Simulation summary

L21 HfRu2Sn | PET-MAD (a learned potential that was trained on r2SCAN), at its own relaxed structure and not DFT's | cell volume V (16 atoms): 260.6 Å³
SrLiO2 in P4/mmm | MACE-MPA-0 (machine-learned potential) | cell volume V (4 atoms): 55.16 Å³ | volume per atom: 13.79 Å³
Sn2BiSbS5 in Cm | DFT-PBEsol | cell volume V: 455.1 Å³ | number of atoms in the cell: 18
Al2As2GaSb in P3m1 | r2SCAN+D4 | cell volume V: 148.2 Å³ | number of formula units Z: 1 | volume per atom: 24.71 Å³
MoS6V2 in P6_3/mcm | r2SCAN+rVV10 | cell volume V (18 atoms): 313.6 Å³ | volume per atom: 17.42 Å³
In3Bi2 in P-3m1 | HSE03 | cell volume V: 164.0 Å³ | number of atoms in the cell: 5 | volume per atom: 32.81 Å³
Sr2As in I4/mmm | MACE-MPA-0 (machine-learned potential) | cell volume V: 401.6 Å³ | number of formula units Z: 4
BiInS3 in Pnma | r2SCAN+rVV10 | cell volume V (20 atoms): 477.8 Å³
RbSe4SnTl in I222 | DFT-r2SCAN | cell volume V: 501.1 Å³ | number of formula units Z: 2
Zr4Si2CN in P-3m1 | DFT-HSE06 | cell volume V (8 atoms): 124.9 Å³
Br2I2OW in C2/m | r2SCAN+rVV10 | cell volume V (Z = 2): 339.6 Å³
Cd5S4Te in I-4 | Stillinger-Weber (force field) | cell volume V (20 atoms): 529.7 Å³ | volume per atom: 26.49 Å³
Ni in Fm-3m | DFT-r2SCAN | cell volume V (4 atoms): 42.03 Å³ | volume per atom: 10.51 Å³
Al2PSb in R3m | PET-OMat-S (machine-learned potential) | cell volume V (hexagonal axes): 303.2 Å³ | number of atoms in the cell: 12 | volume per atom: 25.27 Å³
BaPd2 in P6/mmm | DFT-r2SCAN | cell volume V (Z = 1): 77.88 Å³ | volume per atom: 25.96 Å³
Cd6MgS6Se2Zn in Fmm2 | DFT-r2SCAN | cell volume V: 1604 Å³ | number of formula units Z: 4